thallium arsenide (Tl₅As) (space group C2/m, #12) by r2SCAN => volume of the conventional unit cell (12 atoms) 350.6 Å³
Ta₂Nb₂CN₃ (space group Cmm2, #35) by PET-OMAD-S (machine-learned potential) => cell volume 172.7 Å³, number of atoms in the cell 16, volume per atom 10.79 Å³